Simulation summary

orthorhombic HfPuLiS₄ [Imma]; r2SCAN; mean atoms-in-molecules (AIM) basin volume for Li: 4.3 Å^3; mean atoms-in-molecules (AIM) basin volume for Pu: 20.3 Å^3; mean atoms-in-molecules (AIM) basin volume for Hf: 12.4 Å^3; mean atoms-in-molecules (AIM) basin volume for S: 32.5 Å^3
orthorhombic PrHSe₂O₆ [Pca2₁]; r²SCAN+rVV10; mean atoms-in-molecules (AIM) basin volume for Pr: 16.2 Å^3; mean atoms-in-molecules (AIM) basin volume for H: 1.4 Å^3; mean atoms-in-molecules (AIM) basin volume for Se: 16.8 Å^3; mean atoms-in-molecules (AIM) basin volume for O: 14.5 Å^3
Zn2SiTe4 [P-42m]; r²SCAN+rVV10; mean atoms-in-molecules (AIM) basin volume for Zn: 16.9 Å^3; mean atoms-in-molecules (AIM) basin volume for Si: 15.1 Å^3; mean atoms-in-molecules (AIM) basin volume for Te: 42.2 Å^3
cubic Zn₄Pt [Im3̄m]; r2SCAN; mean atoms-in-molecules (AIM) basin volume for Pt: 23.8 Å^3; mean atoms-in-molecules (AIM) basin volume for Zn: 17.4 Å^3